With PBE, we obtain for MgMnOTe (space group Pm) a mean Te-site bond distance (CN = 6) of 2.940 angstrom.